Simulation summary

Ag3SnF7 in Cm, monoclinic by DFT (r2SCAN) -> lowest Γ-point phonon frequency excluding acoustic modes (imaginary reported as negative) 28.07 cm-1, one-third of the trace of the high-frequency dielectric tensor 2.981, zero-frequency electronic refractive index (directional average) 1.726
Al5N4P in I-4m2, tetragonal, neutral P vacancy, calculated in a cell of 50 atoms by DFT (r2SCAN) -> density of states within about 0.4 eV of the Fermi energy 0.121 states/eV per atom
YAuSnS3 in Pnma, orthorhombic by DFT (r2SCAN) -> rms vibrational amplitude of Sn in the a direction at 298 K 0.120 angstrom, rms vibrational amplitude of Sn in the b direction at 298 K 0.116 angstrom, rms displacement of Sn along c at 298 K 0.123 angstrom, rms vibrational amplitude of S in the a direction at 298 K 0.110 angstrom, rms vibrational amplitude of S in the b direction at 298 K 0.105 angstrom, rms displacement of S along c at 298 K 0.099 angstrom
MgRuPdIn in F-43m, cubic by PET-OMAD-S (machine-learned potential) -> lowest Γ-point phonon frequency excluding acoustic modes (imaginary reported as negative) 153.1 cm-1
HgN6 in P2_1/c, monoclinic by rev-vdW-DF2 -> density 4.102 g/cm3, average nearest-neighbor distance ⟨d_NN⟩ 1.310 angstrom, unit-cell edge length a 3.830 angstrom, lattice parameter b 16.46 angstrom, cell length c 7.936 angstrom, conventional unit cell angle β 112.9 degrees
Li3AgBr2 in I4/mmm, tetragonal by DFT-PBEsol -> lowest Γ-point phonon frequency excluding acoustic modes (imaginary reported as negative) 32.46 cm-1
La2Pt4InSn in P-3m1, trigonal by DFT (r2SCAN) -> ε_1 at 633 nm -3.9, ε_2 at 633 nm 9.4
SiMnSe4 in C2/m, +0.5% biaxial strain in the (100) plane by PBEsol+DMFT -> max. long-lived d moment (PM state) 3.142 μB, highest instantaneous on-site magnetic moment of the d electrons 3.379 μB
Rb3CuBr5 in Ibam, orthorhombic by r2SCAN+rVV10 -> convex hull distance ΔE_hull 15 meV/atom, energy of cohesion 3.02 eV atom⁻¹, density 3.94 g/cm3
C24H24F6PS16 in P-1, triclinic by r2SCAN+rVV10 -> N_2p(E_F) of C in states/(eV·C atom) 0.057, N_1s(E_F) of H in states/(eV·H atom) 0.00, N_3p(E_F) of P in states/(eV·P atom) 0.00, N_3p(E_F) of S in states/(eV·S atom) 0.15, N_2p(E_F) of F in states/(eV·F atom) 0.00
akimotoite (MgSiO3) in R-3, Mg vacancy, in the growth that favours it most by r2SCAN with HSE06 band edges -> defect formation energy with E_F halfway between the VBM and CBM -0.65 eV
rock-salt CaO in Fm-3m, Ca vacancy by hybrid DFT (HSE06) -> (2+/+) double donor level above the valence band 0.44 eV, (2+/+) double donor level below the conduction band 4.88 eV, (+/-) transition level above the valence band 0.51 eV, (+/-) transition level below the conduction band 4.80 eV, (-/2-) double acceptor level above the valence band 0.90 eV, (-/2-) double acceptor level below the conduction band 4.41 eV
TiVN in P4/nmm, tetragonal by DFT (r2SCAN) -> calculated electronic band gap 0.00 eV
ordered Hf0.5Zr0.5As in P6_3mc, hexagonal by DFT (r2SCAN) -> electric field gradient V_zz at Hf -8.11 ×10²¹ V/m², (V_xx − V_yy)/V_zz at the Hf site 0.00, magnitude of e²qQ/h at the Hf site 661 MHz, max. NQR freq. (Hf) 142 MHz, electric field gradient V_zz at Zr -3.18 ×10²¹ V/m², (V_xx − V_yy)/V_zz at the Zr site 0.00
InCr5S8 in C2/m, monoclinic by DFT (r2SCAN) -> net magnetization 0.00 μ_B/atom
ScAlCO in P6_3mc, hexagonal, B dopant on a C site by hybrid DFT (HSE06) -> (+/0) donor level above the valence band 0.26 eV, donor ionization energy (+/0) 1.92 eV, acceptor ionization energy (0/-) 0.80 eV, (0/-) acceptor level below the conduction band 1.37 eV
SrLa3Pd8 in P3m1 by DFT (r2SCAN) -> smallest palladium–palladium separation d_min 2.76 angstrom, d_NN(La–Pd) 3.20 angstrom, d_NN(Sr–Pd) 3.24 angstrom
Y2Pt3Zn in P6_3/mmc, hexagonal by DFT (r2SCAN) -> N_4d(E_F) of Y in states/(eV·Y atom) 0.60, N_5d(E_F) of Pt in states/(eV·Pt atom) 0.18, N_3d(E_F) of Zn in states/(eV·Zn atom) 0.012
a-H48Si30C17N5 (mass density 2.214 g cm⁻³) by r2SCAN+rVV10 (remark: a learned potential made the glass) -> electronic dielectric constant ε_el 4.97, static dielectric constant κ 7.81
skutterudite Sn3Ir2Se3 in R-3, rhombohedral by DFT (r2SCAN) -> density of states effective mass for electrons 0.69 mₑ, CB effective density of states at 300 K 1.4e+19 per cm³, energy of the next conduction band above the lowest one 0.00 eV, hole effective mass m_h* 0.15 mₑ, m*_DOS,h 0.14 mₑ, effective density of states in the valence band at 300 K 1.3e+18 per cm³
CsEuSiS4 in P212121, at 300 K by r2SCAN+rVV10 -> lattice contribution to the thermal conductivity parallel to a 0.89 W m-1 K-1, LTC along the b-axis 1.3 W m-1 K-1, lattice thermal conductivity along [001] 0.54 W m-1 K-1
monoclinic HfO2 in P21/c, Ca on Hf's site next to In on Hf's site by PBE0 -> E_b (Ca_Hf′′ + In_Hf′ -> (Ca_Hf–In_Hf)′′′, > 0 is attractive) -0.33 eV
Nb2Se3 (10-1) (P2_1/m) on an InGaAs2 (100) (P-4m2) [zincblende (110)] substrate by r2SCAN+rVV10 (remark: this method failed a lab check: work of separation) -> work of separation 0.37 J m⁻²
CeMn3Cr4O12 in Im-3 by r2SCAN+U -> saturation magnetization 1.32 T